DFT results

potassium dichloroiodate in P21/c | r²SCAN+rVV10 | energy separation ΔE to the next valence band 0.00 eV
NiU3O10 in P-1, at 600 K | r²SCAN+U | median mean free path (MFP) of heat-conducting phonons 12 nm | κ-weighted median phonon speed 2.5 km s⁻¹ | median relaxation time of heat-carrying phonons 4.4 ps
Cs4RbK3I8 in R-3m | r²SCAN+rVV10 | EFG Vzz (Rb) 1.10 ×10²¹ V/m² | (Vxx − Vyy)/Vzz at the Rb site 0.00 | magnitude of e²qQ/h at the Rb site 3.54 MHz | frequency of the uppermost Rb NQR line 1.77 MHz | EFG Vzz (K) 0.34 ×10²¹ V/m² | (Vxx − Vyy)/Vzz at the K site 0.35
La3Cu2In3 in P-62m | r²SCAN | magnitude of e²qQ/h at the Cu site 23.6 MHz | frequency of the uppermost Cu NQR line 11.8 MHz | EFG Vzz (In) -9.63 ×10²¹ V/m² | (Vxx − Vyy)/Vzz at the In site 0.14 | magnitude of e²qQ/h at the In site 180 MHz | frequency of the uppermost In NQR line 29.9 MHz
La4GeTe3 in I4/mmm | r²SCAN+rVV10 | reflectivity at 450 nm 26 % | reflectivity at 550 nm 30 % | reflectivity at 633 nm 30 % | reflectivity at 650 nm 30 %
LuTiO3Br in C2/m | r²SCAN | 5d-projected electron count per Lu site in the occupied bands 1.2 | normalized first moment of the occupied Lu 5d projected density of states about the VBM -2.64 eV | 4f-projected electron count per Lu site in the occupied bands 14 | normalized first moment of the occupied Lu 4f projected density of states about the VBM -2.33 eV | 3d-projected electron count per Ti site in the occupied bands 1.9 | normalized first moment of the occupied Ti 3d projected density of states about the VBM -3.37 eV
tristrontium dibismuthide in P-3m1 | DFT-LDA (remark: doubtful: it includes the strain energy of another functional's geometry) | structural energy difference relative to the R-3 form 32.96 meV per atom
Sr2P2Se6 in P21/c | r²SCAN+rVV10 | me* (DOS) 2.9 m_e | effective density of states at the conduction band edge at 300 K 1.2e+20 cm^-3 | energy difference between the first and second conduction bands 0.00 eV | hole effective mass mp* 1.7 m_e | hole DOS effective mass 1.9 m_e | effective DOS Nv (T = 300 K) 6.5e+19 cm^-3
tetraindium triselenide in Pnnm | r²SCAN+rVV10 | E above hull 9 meV per atom | E_coh 3.22 eV/atom | crystal density 5.96 g/cm^3
Ba4BiS2 in Cmcm | DFT-LDA | magnetic moment per atom 0.07 μB/atom
film of tungsten (110) on Mo-terminated trimolybdenum silicide (001) | r²SCAN+rVV10 | work of interfacial separation per unit area 4.45 J/m^2 | adhesion energy Wad (capped at twice the metal's surface energy) 4.45 J/m^2 | θc 82 ° | interfacial distance 1.88 angstrom
Gd2YIrAu2In3 in Amm2 | r²SCAN | bandgap calculated with spin–orbit coupling (SOC) 0.00 eV
V3Te4 in C2/m, dilute limit of Cr doping | r²SCAN (remark: it replaces V) | ΔH_soln (at solute saturation) -0.01 eV | misfit volume ΔV 1.6 Å³ per solute atom | impurity moment μ_imp 3.3 Bohr magnetons
GaAl3N4 in P-43m, substitutional carbon impurity at the nitrogen site (C_{N}) | HSE | (0/+1) defect level above the top of the valence band 0.74 eV | (0/+1) defect level below the bottom of the conduction band 3.89 eV | (-1/0) defect level above the top of the valence band 1.64 eV | (-1/0) defect level below the bottom of the conduction band 2.99 eV
Ir4Pt4BeSi3 in P-43m | r²SCAN | elastic shear modulus 81 GPa | E 219 GPa
CaSn2O5 in P-1 | r²SCAN | static relative permittivity 14.5